| crystal | symmetry | method | volume of the unit cell (Z = 1) [Å³] |
|---|---|---|---|
| Ca4Sc7HfZr4AsS23 | No. 1 | r2SCAN | 948.4 |